First-principles data

Q: What does r²SCAN+rVV10 give for amorphous Hf52Ba48 oxide (remark: a learned potential made the glass)?
A: The ρ is 7.02 g/cm³.

Task: estimate the r²SCAN result for CuAsO3 (R-3).
Answer: mass density 5.88 g/cm³, E_compound − E_competing phases 141 meV atom⁻¹ and cohesive energy (E_coh) 4.01 eV/atom